First-principles data

## VSn2 (space group Fddd, No. 70)
PBEsol+DMFT at 600 K with a fixed double counting results
magnetic-ion contribution to the states at the poorer edge of the DMFT gap (0 if there is no gap or a wide band sets it): 0.00 %
electronic heat capacity coefficient by DMFT: 9.21 mJ/(mol K²)

## ZrTa3C4 (space group R-3m, No. 166), double counting: fixed, bands: r2scan, kelvin: 600
r²SCAN+DMFT at 600 K with a fixed double counting results
magnetic-ion contribution to the states at the poorer edge of the DMFT gap (0 if there is no gap or a wide band sets it): 0.00 %
electronic heat capacity coefficient by DMFT: 5.04 mJ/(mol K²)

## Co5Ni2In11 (space group C2), double counting: fixed, bands: pbesol, kelvin: 600
PBEsol+DMFT at 600 K with a fixed double counting results
magnetic-ion contribution to the states at the poorer edge of the DMFT gap (0 if there is no gap or a wide band sets it): 0.00 %
electronic heat capacity coefficient by DMFT: 128 mJ/(mol K²)

## Ni2Al2Si (space group P3m1), double counting: fixed, bands: pbesol, kelvin: 600
PBEsol+DMFT at 600 K with a fixed double counting results
magnetic-ion contribution to the states at the poorer edge of the DMFT gap (0 if there is no gap or a wide band sets it): 0.00 %
electronic heat capacity coefficient by DMFT: 2.5 mJ/(mol K²)

## NaNi4P3 (space group P4/mmm, No. 123)
PBEsol+DMFT at 600 K with a fixed double counting results
magnetic-ion contribution to the states at the poorer edge of the DMFT gap (0 if there is no gap or a wide band sets it): 0.00 %
electronic heat capacity coefficient by DMFT: 13.28 mJ/(mol K²)

## Ti5CuBi3 (space group P63/mcm)
PBEsol+DMFT at 600 K with a fixed double counting results
magnetic-ion contribution to the states at the poorer edge of the DMFT gap (0 if there is no gap or a wide band sets it): 0.00 %
electronic heat capacity coefficient by DMFT: 15.57 mJ/(mol K²)

## V3Co3Ga2 (space group R3m, No. 160), double counting: fixed, bands: pbesol, kelvin: 600
PBEsol+DMFT at 600 K with a fixed double counting results
magnetic-ion contribution to the states at the poorer edge of the DMFT gap (0 if there is no gap or a wide band sets it): 0.00 %
electronic heat capacity coefficient by DMFT: 29.6 mJ/(mol K²)

## Sc8Ti10N21 (space group Cm), double counting: fixed, bands: r2scan, kelvin: 600
r²SCAN+DMFT at 600 K with a fixed double counting results
magnetic-ion contribution to the states at the poorer edge of the DMFT gap (0 if there is no gap or a wide band sets it): 0.00 %
electronic heat capacity coefficient by DMFT: 8 mJ/(mol K²)

## G-phase Zr6Co16Ge7
r²SCAN+DMFT at 600 K with a fixed double counting results
magnetic-ion contribution to the states at the poorer edge of the DMFT gap (0 if there is no gap or a wide band sets it): 0.00 %
electronic heat capacity coefficient by DMFT: 88.7 mJ/(mol K²)

## Zr4Ti3 (space group P6_3/m, No. 176)
PBEsol+DMFT at 600 K with a fixed double counting results
magnetic-ion contribution to the states at the poorer edge of the DMFT gap (0 if there is no gap or a wide band sets it): 0.00 %
electronic heat capacity coefficient by DMFT: 19.95 mJ/(mol K²)

## FeGeSi (space group P4/nmm, No. 129), double counting: fixed, bands: pbesol, kelvin: 600
PBEsol+DMFT at 600 K with a fixed double counting results
magnetic-ion contribution to the states at the poorer edge of the DMFT gap (0 if there is no gap or a wide band sets it): 0.00 %
electronic heat capacity coefficient by DMFT: 3.6 mJ/(mol K²)

## Ti2ZnN (space group Cmcm)
r²SCAN+DMFT at 600 K with a fixed double counting results
magnetic-ion contribution to the states at the poorer edge of the DMFT gap (0 if there is no gap or a wide band sets it): 0.00 %
electronic heat capacity coefficient by DMFT: 5.32 mJ/(mol K²)

## Fe2Co2Al7 (space group R-3m, No. 166), double counting: fixed, bands: pbesol, kelvin: 600
PBEsol+DMFT at 600 K with a fixed double counting results
magnetic-ion contribution to the states at the poorer edge of the DMFT gap (0 if there is no gap or a wide band sets it): 0.00 %
electronic heat capacity coefficient by DMFT: 45.8 mJ/(mol K²)

## Ti6Ga2N (space group P4/mmm, No. 123)
r²SCAN+DMFT at 600 K with a fixed double counting results
magnetic-ion contribution to the states at the poorer edge of the DMFT gap (0 if there is no gap or a wide band sets it): 0.00 %
electronic heat capacity coefficient by DMFT: 29.97 mJ/(mol K²)

## HfTiZnN (space group Cmcm)
r²SCAN+DMFT at 600 K with a fixed double counting results
magnetic-ion contribution to the states at the poorer edge of the DMFT gap (0 if there is no gap or a wide band sets it): 0.00 %
electronic heat capacity coefficient by DMFT: 4.44 mJ/(mol K²)

## V3C2 (space group Immm, No. 71)
PBEsol+DMFT at 600 K with a fixed double counting results
magnetic-ion contribution to the states at the poorer edge of the DMFT gap (0 if there is no gap or a wide band sets it): 0.00 %
electronic heat capacity coefficient by DMFT: 8.10 mJ/(mol K²)